DFT results

With hybrid DFT (HSE06), we obtain for Y₃Zn₂Si (P4/mmm) a mean atomic volume of 22.5 Å^3/atom.
With PBEsol+DMFT, we obtain for Mn3Fe2Co2 (Fmmm) (at 6 GPa) (remark: doubtful: the result may owe much to the strain of another method's geometry) a largest paramagnetic-state d-shell local moment at long times of 1.887 μ_B and a highest instantaneous on-site magnetic moment of the d electrons of 2.668 μ_B.
With hybrid DFT (HSE06), we obtain for BaLaCuTeS₂ (Cmcm) a calculated minimum vertical gap between the valence and conduction bands of 1.74 eV, a bandgap calculated with spin–orbit coupling (SOC) of 1.60 eV and a calculated min. direct gap (incl. SOC) of 1.66 eV.
With r2SCAN+rVV10, we obtain for the (0001) surface of CsDyS2 (R-3m) a surface energy γ of 0.56 J m⁻².
With DFT (r2SCAN), we obtain for Zr₂Pd₉Sb (P4/mmm) a DOS at EF with SOC of 0.30 per eV per atom.
Calculations on holes in In₂Te₂S (I4₁md) with r2SCAN with spin–orbit coupling yield a maximum power factor per unit relaxation time (PF/τ) for Seebeck magnitudes ≥ 100 μV/K at 300 K of 20 ×10¹⁰ W/(m K² s).
Calculations on BaZn₃Al₂ (P6/mmm) with r2SCAN+rVV10 yield a mean atomic volume of 20.1 Å^3/atom.
With DFT (r2SCAN), we obtain for V₄CrPt₅ (P4/mmm) a normalized volume derivative of the magnetic moment, (V/M)(dM/dV) of 2.95 and a bulk modulus of elasticity of 215 GPa.